First-principles data

## BaIr2Si2 (space group P21/c)
r2SCAN meta-GGA results
states at the Fermi level: 0.31 per eV per atom